First-principles data

Sr2SmSbO6 (space group P21/c), Zr on Sm's site, in the growth that favours it most | r²SCAN with HSE06 band edges | formation energy with Fermi level at valence band top (charge +1): -2.94 eV | formation energy with Fermi level at valence band top (charge -1): 6.23 eV
Y$_2$Mo$_3$O$_{12}$ (yttrium molybdate) (space group No. 113), chlorine incorporated on the oxygen sublattice, 8f site at (0.04, 0.81, 0.1), most favorable growth conditions for the defect | r²SCAN with HSE06 band edges | formation energy with Fermi level at valence band top (charge +1): -2.02 eV | formation energy with Fermi level at valence band top (charge 0): 1.98 eV | formation energy with Fermi level at valence band top (charge -1): 7.54 eV
β-TeO2 (space group Pbca), Sb on Te's site, in the growth that favours it most | r²SCAN+rVV10 with HSE06 band edges | formation energy with Fermi level at valence band top (charge +1): 0.20 eV | formation energy with Fermi level at valence band top (charge 0): 1.30 eV | formation energy with Fermi level at valence band top (charge -1): 2.48 eV
silver indium gallium oxide Ag$_2$InGaO$_4$ (space group No. 164), hydrogen interstitial, chemical potential limit: equilibrium with host decomposition phases | r²SCAN with HSE06 band edges | formation energy with Fermi level at valence band top (charge +1): 0.22 eV | formation energy with Fermi level at valence band top (charge 0): 1.92 eV
gallium aluminum oxide Ga$_3$AlO$_6$ (space group No. 2), native aluminum interstitial, growth conditions most conducive to defect formation | r²SCAN with HSE06 band edges (remark: further charges may be stable) | formation energy with Fermi level at valence band top (charge +3): -4.82 eV
Ga$_5$P$_3$Se$_3$ (space group No. 25), selenium vacancy, Wyckoff site 1b, x = 0, y = 0.5, z = 0.26, growth conditions minimizing the defect formation energy | r²SCAN with HSE06 band edges | formation energy with Fermi level at valence band top (charge +2): 1.43 eV | formation energy with Fermi level at valence band top (charge +1): 1.60 eV | formation energy with Fermi level at valence band top (charge 0): 1.26 eV | formation energy with Fermi level at valence band top (charge -1): 2.23 eV | formation energy with Fermi level at valence band top (charge -2): 3.66 eV
ZrS$_2$ (zirconium disulfide) (space group No. 166), sulfur vacancy, Wyckoff 6c, x = 0, y = 0, z = 0.21, in the chemical potential limit that most favors the defect | r²SCAN+rVV10 with HSE06 band edges (remark: further charges may be stable) | formation energy with Fermi level at valence band top (charge +2): -0.61 eV | formation energy with Fermi level at valence band top (charge +1): 0.89 eV
lithium magnesium bromide Li$_2$MgBr$_4$ (space group No. 65), lithium vacancy, growth conditions most conducive to defect formation | r²SCAN with HSE06 band edges (remark: further charges may be stable) | formation energy with Fermi level at valence band top (charge +1): 1.73 eV | formation energy with Fermi level at valence band top (charge 0): 1.43 eV | formation energy with Fermi level at valence band top (charge -1): 2.83 eV
magnesium zinc sulfide MgZn$_4$S$_5$ (space group No. 156), magnesium vacancy, Wyck. 1a, frac. coords. 0 0 0, most defect-favoring growth limit | r²SCAN with HSE06 band edges | formation energy with Fermi level at valence band top (charge +2): 1.61 eV | formation energy with Fermi level at valence band top (charge +1): 2.16 eV | formation energy with Fermi level at valence band top (charge 0): 2.71 eV | formation energy with Fermi level at valence band top (charge -1): 3.36 eV | formation energy with Fermi level at valence band top (charge -2): 4.64 eV
strontium vanadium nitride Sr$_2$VN$_3$ (space group No. 15), nickel incorporated on the vanadium sublattice, growth conditions most conducive to defect formation | r²SCAN with HSE06 band edges (remark: further charges may be stable) | formation energy with Fermi level at valence band top (charge +2): 0.65 eV | formation energy with Fermi level at valence band top (charge +1): 1.28 eV | formation energy with Fermi level at valence band top (charge -1): 4.28 eV | formation energy with Fermi level at valence band top (charge -2): 5.84 eV | formation energy with Fermi level at valence band top (charge -3): 8.40 eV
indium aluminum antimonide In$_3$AlSb$_4$ (space group No. 121), indium vacancy, Wyck. 2a, frac. coords. 0 0 0, most defect-favoring growth limit | r²SCAN+rVV10 with HSE06 band edges | formation energy with Fermi level at valence band top (charge +1): 2.13 eV | formation energy with Fermi level at valence band top (charge 0): 2.80 eV | formation energy with Fermi level at valence band top (charge -1): 3.10 eV | formation energy with Fermi level at valence band top (charge -3): 3.62 eV
Li$_2$W$_2$O$_7$ (lithium ditungstate) (space group No. 2), fluorine incorporated on the oxygen sublattice, 2i site, fractional coordinates 0.08, 0.71, 0.87, growth regime where this defect forms most readily | r²SCAN with HSE06 band edges (remark: further charges may be stable) | formation energy with Fermi level at valence band top (charge +1): -2.43 eV | formation energy with Fermi level at valence band top (charge 0): 1.30 eV
Li$_2$HfF$_6$ (lithium hexafluorohafnate) (space group No. 162), sulfur incorporated on the fluorine sublattice, growth conditions most conducive to defect formation | r²SCAN with HSE06 band edges (remark: further charges may be stable) | formation energy with Fermi level at valence band top (charge +3): -7.17 eV | formation energy with Fermi level at valence band top (charge +2): -4.33 eV | formation energy with Fermi level at valence band top (charge +1): -1.12 eV | formation energy with Fermi level at valence band top (charge 0): 2.96 eV | formation energy with Fermi level at valence band top (charge -1): 8.17 eV
barium titanium antimonide Ba$_4$TiSb$_4$ (space group No. 137), native titanium interstitial, growth conditions most conducive to defect formation | r²SCAN+rVV10 with HSE06 band edges | formation energy with Fermi level at valence band top (charge +4): 0.74 eV | formation energy with Fermi level at valence band top (charge +3): 0.35 eV | formation energy with Fermi level at valence band top (charge +2): 0.37 eV | formation energy with Fermi level at valence band top (charge +1): 1.12 eV | formation energy with Fermi level at valence band top (charge 0): 2.12 eV | formation energy with Fermi level at valence band top (charge -1): 3.32 eV
kesterite BeCu$_2$Se$_4$Sn, aluminum incorporated on the tin sublattice, growth conditions most conducive to defect formation | r²SCAN with HSE06 band edges | formation energy with Fermi level at valence band top (charge 0): 0.71 eV | formation energy with Fermi level at valence band top (charge -1): 0.77 eV
yttrium gallium sulfide YGaS$_3$ (space group No. 40), antisite sulfur on the gallium sublattice, growth conditions most conducive to defect formation | r²SCAN+rVV10 with HSE06 band edges (remark: further charges may be stable) | formation energy with Fermi level at valence band top (charge +3): -0.36 eV | formation energy with Fermi level at valence band top (charge +2): 0.35 eV | formation energy with Fermi level at valence band top (charge +1): 0.90 eV | formation energy with Fermi level at valence band top (charge 0): 1.65 eV | formation energy with Fermi level at valence band top (charge -1): 2.73 eV | formation energy with Fermi level at valence band top (charge -2): 5.03 eV
bismuth gallium telluride BiGaTe (space group No. 8), tellurium vacancy, Wyck. 2a, frac. coords. 0.78 0 0.21, most defect-favoring growth limit | r²SCAN+rVV10 with HSE06 band edges | formation energy with Fermi level at valence band top (charge +2): 1.42 eV | formation energy with Fermi level at valence band top (charge +1): 1.80 eV | formation energy with Fermi level at valence band top (charge 0): 1.57 eV | formation energy with Fermi level at valence band top (charge -1): 2.41 eV | formation energy with Fermi level at valence band top (charge -2): 3.61 eV | formation energy with Fermi level at valence band top (charge -4): 7.40 eV
Nb2Se9 (space group P-1), Nb vacancy, site 2i at 0.41 0.4 0.36, in the growth that favours it most | r²SCAN+rVV10 with HSE06 band edges (remark: further charges may be stable) | formation energy with Fermi level at valence band top (charge 0): 1.47 eV | formation energy with Fermi level at valence band top (charge -1): 2.17 eV | formation energy with Fermi level at valence band top (charge -2): 3.56 eV | formation energy with Fermi level at valence band top (charge -3): 4.36 eV
O$_6$Si$_2$Ti (space group No. 15), neodymium incorporated on the titanium sublattice, growth conditions most conducive to defect formation | r²SCAN with HSE06 band edges (remark: further charges may be stable) | formation energy with Fermi level at valence band top (charge +1): 4.05 eV | formation energy with Fermi level at valence band top (charge 0): 3.20 eV | formation energy with Fermi level at valence band top (charge -1): 4.97 eV
bismuth copper tungsten oxide BiCuW$_2$O$_8$ (space group No. 2), fluorine incorporated on the oxygen sublattice, 2i site, fractional coordinates 0.5, 0.73, 0.92, growth regime where this defect forms most readily | r²SCAN with HSE06 band edges (remark: further charges may be stable) | formation energy with Fermi level at valence band top (charge +1): -0.10 eV | formation energy with Fermi level at valence band top (charge 0): 1.44 eV
CdPSb (space group No. 5), silicon incorporated on the phosphorus sublattice, growth conditions most conducive to defect formation | r²SCAN+rVV10 with HSE06 band edges | formation energy with Fermi level at valence band top (charge 0): 1.69 eV | formation energy with Fermi level at valence band top (charge -1): 1.69 eV
bismuth indium sulfide BiInS$_3$ (space group No. 11), magnesium incorporated on the indium sublattice, growth conditions most conducive to defect formation | r²SCAN+rVV10 with HSE06 band edges | formation energy with Fermi level at valence band top (charge +1): 0.78 eV | formation energy with Fermi level at valence band top (charge -1): 1.36 eV
CdCu$_2$SSe$_3$Si (space group No. 8), aluminum incorporated on the silicon sublattice, growth conditions most conducive to defect formation | r²SCAN with HSE06 band edges | formation energy with Fermi level at valence band top (charge 0): 1.18 eV | formation energy with Fermi level at valence band top (charge -1): 1.26 eV
RbZn2(HPO4)(PO4) (space group P-1), Rb vacancy, in the growth that favours it most | r²SCAN with HSE06 band edges (remark: further charges may be stable) | formation energy with Fermi level at valence band top (charge 0): 1.68 eV | formation energy with Fermi level at valence band top (charge -1): 3.31 eV
ZnP$_4$ (zinc tetraphosphide) (space group No. 92), phosphorus vacancy, Wyckoff site 8b, x = 0.01, y = 0.9, z = 0.13, growth conditions minimizing the defect formation energy | r²SCAN with HSE06 band edges (remark: further charges may be stable) | formation energy with Fermi level at valence band top (charge +1): 0.19 eV | formation energy with Fermi level at valence band top (charge -1): 1.79 eV
BeGeN2 (space group I-42d), Ge on N's site, in equilibrium with the phases into which the crystal would decompose | r²SCAN with HSE06 band edges | formation energy with Fermi level at valence band top (charge +3): 2.73 eV | formation energy with Fermi level at valence band top (charge +2): 3.60 eV | formation energy with Fermi level at valence band top (charge +1): 4.78 eV | formation energy with Fermi level at valence band top (charge 0): 6.73 eV | formation energy with Fermi level at valence band top (charge -1): 9.72 eV
S$_3$SeW$_2$ (space group No. 6), europium incorporated on the tungsten sublattice, Wyck. 1a, frac. coords. 0 0 0, most defect-favoring growth limit | r²SCAN+rVV10 with HSE06 band edges | formation energy with Fermi level at valence band top (charge +1): 5.42 eV | formation energy with Fermi level at valence band top (charge 0): 4.98 eV | formation energy with Fermi level at valence band top (charge -1): 5.15 eV | formation energy with Fermi level at valence band top (charge -2): 5.84 eV | formation energy with Fermi level at valence band top (charge -3): 7.37 eV
barium thorium bromide BaThBr$_6$ (space group No. 51), hydrogen interstitial, growth conditions most conducive to defect formation | r²SCAN+rVV10 with HSE06 band edges | formation energy with Fermi level at valence band top (charge +1): -0.34 eV | formation energy with Fermi level at valence band top (charge 0): 2.71 eV | formation energy with Fermi level at valence band top (charge -1): 4.20 eV
CsBa2Ta3O10 (space group P4/mmm), F on O's site, site 2h at 0.5 0.5 0.1, in the growth that favours it most | r²SCAN with HSE06 band edges (remark: Its formation energy is below zero at every Fermi level, so either the crystal takes up this defect in bulk, or a competing phase that would limit it isn't listed) | formation energy with Fermi level at valence band top (charge +1): -3.50 eV | formation energy with Fermi level at valence band top (charge 0): -0.12 eV
PbB4O7 (space group Pmn21), F on O's site, site 2a at 0 0.76 0.39, in the growth that favours it most | r²SCAN with HSE06 band edges (remark: further charges may be stable) | formation energy with Fermi level at valence band top (charge +1): -2.07 eV | formation energy with Fermi level at valence band top (charge -1): 7.66 eV
thallium hafnium selenide Tl$_2$HfSe$_3$ (space group No. 11), bromine incorporated on the selenium sublattice, lattice site 2e (0.13, 0.25, 0.69), growth environment where the defect forms most readily | r²SCAN+rVV10 with HSE06 band edges | formation energy with Fermi level at valence band top (charge +1): -0.26 eV | formation energy with Fermi level at valence band top (charge 0): 0.75 eV
zinc-blende cadmium telluride (space group No. 216), tellurium vacancy, growth conditions most conducive to defect formation | r²SCAN+rVV10 with HSE06 band edges (remark: further charges may be stable) | formation energy with Fermi level at valence band top (charge +2): 0.23 eV | formation energy with Fermi level at valence band top (charge 0): 1.81 eV